| Compound | Space group | System | Method | Remark | Result |
|---|---|---|---|---|---|
| KCaP₃O₉ | Pnma, no. 62 | - | HSE06 | - | calculated band gap 7.15 eV |
| HfZrS3Te | P3m1 | - | rVV10 | - | density of states within about 0.2 eV of the Fermi level 0.247 states/eV per atom |
| Ir₆Al₂B | Fm3̄m, no. 225 | - | PBEsol | - | Poisson's ratio (Hill average) 0.301; longitudinal speed of sound in a polycrystal 5.318 km/s; transverse speed of sound in a polycrystal 2.839 km/s; elastic Debye temperature 397.3 K |
| HfSnSe₄ | C2/m, no. 12 | - | r2SCAN+rVV10 | - | wavelength (dip in reflectance) 450 nm; reflectance (dip in reflectance) 26 % |
| La₂CoC | Immm, no. 71 | - | r2SCAN+rVV10 | - | electrons per atom (filled shells, La 5d) 2.1; band centre from the Fermi level (filled shells, La 5d) -1.81 eV; electrons per atom (filled shells, La 4f) 0.2; band centre from the Fermi level (filled shells, La 4f) -1.77 eV; electrons per atom (filled shells, Co 3d) 7.7; band centre from the Fermi level (filled shells, Co 3d) -1.96 eV |
| GaCr₂O₆ | P4₂/mnm, no. 136 | - | r2SCAN+U | - | field gradient Vzz (Ga) 1.83 ×10²¹ V/m²; field gradient's asymmetry (Ga) 0.57; quadrupole coupling size (Ga) 7.58 MHz; highest NQR line (Ga) 3.99 MHz; field gradient Vzz (Cr) -5.38 ×10²¹ V/m²; field gradient's asymmetry (Cr) 0.66 |
| BaAu2In | Pnma | - | r²SCAN | - | field gradient Vzz (Ba) 2.91 ×10²¹ V/m²; field gradient's asymmetry (Ba) 0.63; quadrupole coupling size (Ba) 16.6 MHz; highest NQR line (Ba) 8.85 MHz; field gradient Vzz (In) 9.53 ×10²¹ V/m²; field gradient's asymmetry (In) 0.02 |
| Ge₃As₂Te₆ | R3̄m, no. 166 | - | r2SCAN+rVV10 shifted to the HSE06 gap | - | calculated onset above band gap 0.15 eV; onset of direct absorption at 10 per μm 0.80 eV; direct absorption at 589 nm 140 per μm; efficiency of an ideal solar cell 0.5 μm thick by direct absorption 9.5 % |
| Hf2ON2 | P1 | interstitial N | HSE06 | further charges may be stable | transition level above valence band (+3/+2) 0.69 eV; transition level below conduction band (+3/+2) 2.47 eV; transition level above valence band (+2/+1) 0.99 eV; transition level below conduction band (+2/+1) 2.17 eV; transition level above valence band (+1/0) 1.48 eV; transition level below conduction band (+1/0) 1.68 eV |
| LaAg₃P₂S₈ | C2/c, no. 15 | sulfur monovacancy (V_S), site 8f at 0.13 0.05 0.02 | r2SCAN with HSE06 band edges | further charges may be stable | unpaired electrons (charge +2) 0.00; unpaired electrons (charge +1) 1; unpaired electrons (charge 0) 0.00 |
| CuTiF6 | P-1 | - | r2SCAN and HSE06 | - | static dielectric constant 7.8 |
| BaNiN₃ | C2/m, no. 12 | - | r²SCAN | - | elastic constant (C44) 7.0 GPa; elastic constant (C55) 9.6 GPa; elastic constant (C66) 8.0 GPa; elastic constant (C15) -0.9 GPa; elastic constant (C25) -1.5 GPa; elastic constant (C35) 0.8 GPa |
| Fe6GaSi | P4/mmm | neutral Fe vacancy, site 1a at 0 0 0, Fe-rich | r²SCAN | - | unrelaxed formation energy 1.15 eV; change of net moment -1.3 μB |
| I4̄2d ZnSnP₂(110)/F4̄3m DyNiSb(110) interface | - | - | r2SCAN+rVV10 | - | work of separation 1.68 J/m²; shortest distance across 2.24 Å; interface dipole 1.19 eV |
| Cs2PdI2Cl4 | I4/mmm | - | r2SCAN + spin-orbit coupling | - | valence spin splitting 0.00 meV; valence spin splitting coefficient α 0.00 eV Å; conduction spin splitting 0.00 meV; conduction spin splitting coefficient α 0.00 eV Å |
| Ge₄Si₃C₃ | Cm, no. 8 | neutral silicon monovacancy (V_Si) (next to 4 Ge), 30-atom cell, from the pure elements | PET-OMat-S (machine-learned potential) | doubtful: the cell's symmetry or starting geometry may have kept it from a lower structure | formation energy -0.88 eV |
| AgMg₂GaS₄ | I4̄2m, no. 121 | electrons in the conduction band | HSE06 + spin-orbit coupling | - | Seebeck coefficient at 300 K (doping 1e+18 per cm³) -312 μV/K; Seebeck coefficient at 300 K (doping 1e+19 per cm³) -134 μV/K; Seebeck coefficient at 300 K (doping 1e+20 per cm³) -36 μV/K |
| LiCuP2O6 | C2/c | - | r2SCAN + spin-orbit coupling | - | r2SCAN gap with the coupling 2.53 eV |
| Zr₅Si₃N | P6₃/mcm, no. 193 | - | r²SCAN | - | resistivity at 300 K 72.0 μΩ cm |
| clinopyroxene CaMgGe₂O₆ | - | substitutional manganese on the magnesium site (Mn_Mg) | r2SCAN with HSE06 band edges | - | transition level above valence band (+2/+1) 1.81 eV; transition level below conduction band (+2/+1) 3.36 eV; transition level above valence band (+1/0) 2.87 eV; transition level below conduction band (+1/0) 2.30 eV |
| chalcopyrite cadmium germanium diarsenide | I4̄2d, no. 122 | substitutional lithium on the cadmium site (Li_Cd) | HSE06 | - | transition level above valence band (0/-1) 0.01 eV; transition level below conduction band (0/-1) 0.51 eV |
| Ba₇Ag(BO₃)₆ | P1̄, no. 2 | - | r²SCAN | - | volume 15.0 Å³/atom |
| β-(In0.125Ga0.875)2O3–β-Al1.25In0.25Ga0.5O3 heterointerface on a (010) β-(In0.125Ga0.875)2O3 substrate | - | - | a dielectric-dependent hybrid + spin-orbit coupling | this method failed a lab check: barrier for holes | hole barrier from the first layer into the second 0.0886 eV |
| R-3m As(0001) on F-43m InP(110) | - | - | r2SCAN+rVV10 | this method failed a lab check: work of separation | work of separation 0.306 J/m² |